First-principles data

formula  space group  functional  result
CaCuSb  P63/mmc  r²SCAN  interband contribution to ε2 at 0.5 eV 0.00; interband contribution to ε2 at 0.75 eV 0.00; interband contribution to ε2 at 1 eV 0.05; interband contribution to ε2 at 1.25 eV 0.35; interband contribution to ε2 at 1.5 eV 1.6; interband contribution to ε2 at 2 eV 25
Y2Pt4ZnAl3  P-4m2, no. 115  r²SCAN  interband contribution to ε2 at 0.5 eV 80; interband contribution to ε2 at 0.75 eV 54; interband contribution to ε2 at 1 eV 38; interband contribution to ε2 at 1.25 eV 24; interband contribution to ε2 at 1.5 eV 23; interband contribution to ε2 at 2 eV 13
Ir2MoGa  P4/mmm, no. 123  r²SCAN  interband contribution to ε2 at 3 eV 20; interband contribution to ε2 at 5 eV 11
Rb3Ag2PdBr9  P-3m1, no. 164  r2SCAN+rVV10  interband contribution to ε2 at 0.5 eV 23; interband contribution to ε2 at 0.75 eV 22; interband contribution to ε2 at 1 eV 14; interband contribution to ε2 at 1.25 eV 8.3; interband contribution to ε2 at 1.5 eV 5.7; interband contribution to ε2 at 2 eV 3.1
NdPdSb2  P4/nmm, no. 129  r²SCAN  interband contribution to ε2 at 3 eV 12; interband contribution to ε2 at 5 eV 7.7
Ca3SiN  Pm-3m  r²SCAN  interband contribution to ε2 at 3 eV 4.8; interband contribution to ε2 at 5 eV 5.4
Y4ZrP5  I4/mmm, no. 139  r²SCAN  interband contribution to ε2 at 0.5 eV 11; interband contribution to ε2 at 0.75 eV 3.9; interband contribution to ε2 at 1 eV 3.5; interband contribution to ε2 at 1.25 eV 7.5; interband contribution to ε2 at 1.5 eV 9.0; interband contribution to ε2 at 2 eV 11
KLiSe2  I-42d, no. 122  r2SCAN+rVV10  interband contribution to ε2 at 0.5 eV 0.36; interband contribution to ε2 at 0.75 eV 0.10; interband contribution to ε2 at 1 eV 0.08; interband contribution to ε2 at 1.25 eV 0.24; interband contribution to ε2 at 1.5 eV 0.24; interband contribution to ε2 at 2 eV 0.19
Sc2HfGe2  P4/mbm  r²SCAN  interband contribution to ε2 at 0.5 eV 37; interband contribution to ε2 at 0.75 eV 50; interband contribution to ε2 at 1 eV 29; interband contribution to ε2 at 1.25 eV 19; interband contribution to ε2 at 1.5 eV 11; interband contribution to ε2 at 2 eV 16
TiNiRuGa  F-43m, no. 216  r²SCAN  interband contribution to ε2 at 0.5 eV 42; interband contribution to ε2 at 0.75 eV 21; interband contribution to ε2 at 1 eV 8.6; interband contribution to ε2 at 1.25 eV 18; interband contribution to ε2 at 1.5 eV 24; interband contribution to ε2 at 2 eV 20
ScNb2Ga4  I4/mmm, no. 139  r²SCAN  interband contribution to ε2 at 3 eV 17; interband contribution to ε2 at 5 eV 10
Ca2Mg3Ir  P63/mmc, no. 194  r²SCAN  interband contribution to ε2 at 0.5 eV 91; interband contribution to ε2 at 0.75 eV 62; interband contribution to ε2 at 1 eV 39; interband contribution to ε2 at 1.25 eV 29; interband contribution to ε2 at 1.5 eV 21; interband contribution to ε2 at 2 eV 14
Sc3Mg2Ni3  P63/mcm, no. 193  r²SCAN  interband contribution to ε2 at 3 eV 12; interband contribution to ε2 at 5 eV 4.9
MgZn2-type KPb2  -  r²SCAN  interband contribution to ε2 at 0.5 eV 52; interband contribution to ε2 at 0.75 eV 52; interband contribution to ε2 at 1 eV 43; interband contribution to ε2 at 1.25 eV 29; interband contribution to ε2 at 1.5 eV 22; interband contribution to ε2 at 2 eV 13
MgCu6Zn5  Cmmm, no. 65  r²SCAN  interband contribution to ε2 at 3 eV 14; interband contribution to ε2 at 5 eV 4.6
Mg2Ni2AgZn5  P4/mbm, no. 127  r²SCAN  interband contribution to ε2 at 3 eV 14; interband contribution to ε2 at 5 eV 3.9
TiSe2 (titanium(IV) selenide)  R-3m, no. 166  r2SCAN+rVV10  interband contribution to ε2 at 0.5 eV 1.4; interband contribution to ε2 at 0.75 eV 10; interband contribution to ε2 at 1 eV 12; interband contribution to ε2 at 1.25 eV 13; interband contribution to ε2 at 1.5 eV 32; interband contribution to ε2 at 2 eV 7.1
ScPdAu  I4mm, no. 107  r²SCAN  interband contribution to ε2 at 3 eV 12; interband contribution to ε2 at 5 eV 11
Ac3Al4Sn2  C2/m, no. 12  r²SCAN  interband contribution to ε2 at 3 eV 16; interband contribution to ε2 at 5 eV 6.4
BaSr3Cu  Pm-3m, no. 221  r²SCAN  interband contribution to ε2 at 3 eV 4.3; interband contribution to ε2 at 5 eV 1.4
Li7Ba2  R-3m, no. 166  r²SCAN  interband contribution to ε2 at 3 eV 1.6; interband contribution to ε2 at 5 eV 0.81
LaRuAl4  Pmma, no. 51  r²SCAN  interband contribution to ε2 at 3 eV 14; interband contribution to ε2 at 5 eV 9.9
Ag3Sc3SnSe8  R-3m, no. 166  r²SCAN  interband contribution to ε2 at 3 eV 6.7; interband contribution to ε2 at 5 eV 11
CaMg14Si  Amm2, no. 38  r²SCAN  interband contribution to ε2 at 0.5 eV 166; interband contribution to ε2 at 0.75 eV 106; interband contribution to ε2 at 1 eV 72; interband contribution to ε2 at 1.25 eV 45; interband contribution to ε2 at 1.5 eV 29; interband contribution to ε2 at 2 eV 13
Ti6AlBi2  P-62m, no. 189  r²SCAN  interband contribution to ε2 at 3 eV 12; interband contribution to ε2 at 5 eV 10
Ti2MoFe5B2  P4/mbm, no. 127  r²SCAN  interband contribution to ε2 at 0.5 eV 4.3; interband contribution to ε2 at 0.75 eV 11; interband contribution to ε2 at 1 eV 26; interband contribution to ε2 at 1.25 eV 45; interband contribution to ε2 at 1.5 eV 42; interband contribution to ε2 at 2 eV 44
La2PdCu3Al4  P-4m2, no. 115  r²SCAN  interband contribution to ε2 at 0.5 eV 77; interband contribution to ε2 at 0.75 eV 45; interband contribution to ε2 at 1 eV 30; interband contribution to ε2 at 1.25 eV 23; interband contribution to ε2 at 1.5 eV 18; interband contribution to ε2 at 2 eV 12
Fe3Rh  Immm  r²SCAN  interband contribution to ε2 at 0.5 eV 39; interband contribution to ε2 at 0.75 eV 37; interband contribution to ε2 at 1 eV 33; interband contribution to ε2 at 1.25 eV 29; interband contribution to ε2 at 1.5 eV 25; interband contribution to ε2 at 2 eV 21
CaPtInSn  C2/m, no. 12  r²SCAN  interband contribution to ε2 at 0.5 eV 32; interband contribution to ε2 at 0.75 eV 34; interband contribution to ε2 at 1 eV 28; interband contribution to ε2 at 1.25 eV 21; interband contribution to ε2 at 1.5 eV 21; interband contribution to ε2 at 2 eV 18
TaVRuAl  F-43m, no. 216  r²SCAN  interband contribution to ε2 at 0.5 eV 0.00; interband contribution to ε2 at 0.75 eV 0.00; interband contribution to ε2 at 1 eV 0.11; interband contribution to ε2 at 1.25 eV 0.96; interband contribution to ε2 at 1.5 eV 11; interband contribution to ε2 at 2 eV 26
Y3SbAs2  P-3m1, no. 164  r2SCAN+rVV10  interband contribution to ε2 at 3 eV 9.7; interband contribution to ε2 at 5 eV 9.5
Ba2Pt2Sb  C2/c, no. 15  r2SCAN+rVV10  interband contribution to ε2 at 3 eV 10; interband contribution to ε2 at 5 eV 7.6